## NaRhS2 (P-3m1)
HSE12s results
unit cell volume: 70.40 Å³
number of formula units Z: 1
volume per atom: 17.60 Å³

## monoclinic ordered Hf0.5Ti0.5VSi4 (Cm, monoclinic)
DFT (PBE) results
unit cell volume (24 atoms): 341.9 Å³
volume per atom: 14.24 Å³

## tetragonal Ac2NiCoO6 (P4/mmm, tetragonal)
r2SCAN meta-GGA results
unit cell volume (Z = 1): 118.5 Å³

## tetragonal OF2 (oxygen difluoride) (I41/amd, tetragonal)
rVV10 results
remark: doubtful: two programs disagree under rVV10
unit cell volume: 376.9 Å³
number of formula units Z: 8

## orthorhombic K2Te2 (dipotassium ditelluride) (Pbam, orthorhombic)
r2SCAN+rVV10 results
unit cell volume (Z = 4): 558.6 Å³

## trigonal ScNb3C2P2 (P3m1, trigonal)
PET-OMAD-S (machine-learned potential) results
unit cell volume: 109.1 Å³
number of formula units Z: 1
volume per atom: 13.64 Å³

## CsMnVF6 (P-31c)
r2SCAN meta-GGA results
cell volume: 336.3 Å³
number of formula units Z: 2

## trigonal Cd3SeTe2 (P3m1, trigonal)
PET-MAD-S 1.6 (machine-learned potential) results
unit cell volume: 198.4 Å³
number of formula units Z: 1